First-principles data

Q: What does r²SCAN+rVV10 give for CuMnIn2Te4 (space group I-42m)?
A: The DOS at the Fermi level is 0.41 per eV per atom.

Task: estimate the r2SCAN result for MgGa2Ge2 (space group P-3m1).
Answer: DOS at the Fermi level 0.24 per eV per atom

Task: estimate the r2SCAN result for MnZr5Sb3 (space group P-62m).
Answer: DOS at the Fermi level 0.57 per eV per atom

Q: What does r2SCAN give for Cu2NpLiP2 (space group P-3m1)?
A: The DOS at the Fermi level is 0.098 per eV per atom.